First-principles data

Within DFT (PBEsol), RbPbBr$_{3}$ in R$\bar{3}$c, No. 167 is found to have a unit cell volume (hexagonal axes, Z = 6) of 1145 Å³.

Within r2SCAN meta-GGA, Hf$_{5}$CoSn$_{3}$ in P6$_{3}$/mcm, No. 193 is found to have a unit cell volume (Z = 2) of 366.3 Å³ and a volume per atom of 20.35 Å³.